Calculated properties

When Ti3SrBa2O9(010) (Cmm2) (terminated by a half-occupied layer of O, with BaTiO, 2 O and SrTiO beneath) is calculated with r²SCAN, the mean of the two principal surface stresses (tension positive) is -0.4 N/m.
We ran r²SCAN on Sn7Ir3(100) (Im-3m) (terminated by a half-occupied layer of Sn, with IrSn4 beneath) and found that its mean of the two principal surface stresses (tension positive) is 0.5 N/m.
We ran r²SCAN on MoWZr(011) (Imma) (terminated by a half-occupied layer of W, with Zr beneath) and found that its mean of the two principal surface stresses (tension positive) is 1.9 N/m.
When the (010) surface of monoclinic strontium chromate(VI) (terminated by a half-occupied layer of O, with O, SrCrO, O, O, SrCrO, O, 2 O and O beneath) is calculated with r²SCAN, the mean of the two principal surface stresses (tension positive) is 0.9 N/m.
When the (20-1) surface of Ti5TaC4 (C2/m) (ending in half a plane of Ti over Ti and 2 C) is calculated with r²SCAN, the mean of the two principal surface stresses (tension positive) is 0.9 N/m.
When Al12W(110) (Im-3) (terminated by a half-occupied layer of Al, with 2 Al and 2 Al beneath) is calculated with r²SCAN, the mean of the two principal surface stresses (tension positive) is -0.4 N/m.
We ran r²SCAN on the (001) surface of RhSb2 (P21/c) (ending in Sb over Sb and Rh) and found that its mean of the two principal surface stresses (tension positive) is -0.2 N/m.
We ran r²SCAN on the (111) surface of Ba2IrPtZn6 (Fm-3m) (ending in half a plane of Pt over BaZn3) and found that its mean of the two principal surface stresses (tension positive) is 0.3 N/m.
We ran r²SCAN+rVV10 on B1 lanthanum monoarsenide(111) (terminated by a half-occupied layer of La, with As beneath) and found that its mean of the two principal surface stresses (tension positive) is -0.5 N/m.
We ran r²SCAN+rVV10 on the (021) surface of SnS (Cmcm) (ending in S over Sn) and found that its mean of the two principal surface stresses (tension positive) is 0.1 N/m.
We ran r²SCAN on AlZnEr(10-10) (P63/mmc) (terminated by a half-occupied layer of Er, with ZnAl beneath) and found that its mean of the two principal surface stresses (tension positive) is 1.1 N/m.
When hexagonal terbium(III) hydride(0001) (terminated by 3 H, with H beneath) is calculated with r²SCAN, the mean of the two principal surface stresses (tension positive) is 1.2 N/m.
We ran r²SCAN on the (101) surface of vanadium(IV) oxide(R) (O-terminated, with V beneath) and found that its mean of the two principal surface stresses (tension positive) is -0.3 N/m.
We ran r²SCAN on the (100) surface of AgAuF4 (silver tetrafluoroaurate) (I4/mcm) (terminated by 2 F, with AgAu beneath) and found that its mean of the two principal surface stresses (tension positive) is 0.2 N/m.
When BeZnSe2(010) (Pna21) (Se-terminated, with ZnBe, pattern: 1 of 2 that end so beneath) is calculated with r²SCAN, the mean of the two principal surface stresses (tension positive) is 0.3 N/m.
When double perovskite lanthanum zinc titanate(010) (O-terminated, with O and La beneath) is calculated with r²SCAN, the mean of the two principal surface stresses (tension positive) is 1.1 N/m.